## Zr2SnBaO6 [I-42m, tetragonal]
MACE-MPA-0 (machine-learned potential) results
unit cell volume: 296.2 Å³
number of atoms in the cell: 20

## ordered Ta0.5Nb0.5 [P4/nmm, tetragonal]
PBEsol results
cell volume (4 atoms): 70.32 Å³

## ordered CdTe0.5S0.5 [I-42d, tetragonal]
r2SCAN+rVV10 results
cell volume V: 470.9 Å³
number of atoms in the cell: 16

## VWCr14 [Cmmm]
r2SCAN results
unit-cell volume: 419.5 Å³
number of atoms in the cell: 32

## Li3Te2 [P4mm, tetragonal]
AM05 results
cell volume V (Z = 1): 120.3 Å³
volume per atom: 24.07 Å³

## InTlTeO6 [P321, trigonal]
r2SCAN+rVV10 results
cell volume V (27 atoms): 345.3 Å³
volume per atom: 12.79 Å³

## GaInSc2N4 [P3m1, trigonal]
optB88-vdW results
unit cell volume: 113.1 Å³
number of atoms in the cell: 8
volume per atom: 14.13 Å³

## Co11Ir [P-62m, hexagonal]
PBEsol results
unit-cell volume (Z = 1): 128.8 Å³

## NiAs-type BaO
r2SCAN results
unit-cell volume (4 atoms): 82.09 Å³
volume per atom: 20.52 Å³

## CsAlPO4F [P3, trigonal]
HSEsol results
unit cell volume (Z = 1): 135.3 Å³

## Cs3B2I9 [P-3m1]
r2SCAN+rVV10 results
cell volume V: 602.4 Å³
number of atoms in the cell: 14

## AlLaB2O6 [R-3, rhombohedral]
r2SCAN results
conventional cell volume (hexagonal axes, 30 atoms): 315.8 Å³

## GaCsTe2 [C2/c, monoclinic]
r2SCAN+rVV10 results
unit cell volume: 634.4 Å³
number of formula units Z: 4

## Bi2CuO4Br [P4/mbm]
r2SCAN+rVV10 results
unit cell volume (Z = 2): 258.4 Å³
volume per atom: 16.15 Å³

## KLi2P [Fm-3m]
r2SCAN results
unit cell volume (16 atoms): 293.4 Å³
volume per atom: 18.34 Å³

## Al2GaInO6 [Cm, monoclinic]
PBE results
cell volume V: 223.8 Å³
number of atoms in the cell: 20
volume per atom: 11.19 Å³

## AlCu2Hf2SiAs2 [P-4m2, tetragonal]
r2SCAN+SOC results
cell volume V (8 atoms): 128.8 Å³
volume per atom: 16.10 Å³

## Ti3Fe4O12 [C2/m, monoclinic]
r2SCAN+U results
conventional cell volume: 426.0 Å³
number of formula units Z: 2

## LiKTe [Pnma, orthorhombic]
PBEsol results
conventional cell volume: 336.9 Å³
number of formula units Z: 4

## TiCs2F6 [P-3m1, trigonal]
r2SCAN results
cell volume V (Z = 1): 166.1 Å³

## SrSiP [R3, rhombohedral]
PET-OMAD-S (machine-learned potential) results
cell volume (hexagonal axes, 36 atoms): 815.3 Å³

## Mg3S2Te [Immm]
r2SCAN results
unit cell volume: 245.5 Å³
number of formula units Z: 2
volume per atom: 20.45 Å³

## GaAl4BP6 [Cm]
PET-MAD-S 1.6+D3(BJ) (machine-learned potential) results
unit-cell volume: 449.6 Å³
number of formula units Z: 2

## Ti4GaGe [P-6m2]
HSE06 results
volume of the unit cell (Z = 1): 93.96 Å³
volume per atom: 15.66 Å³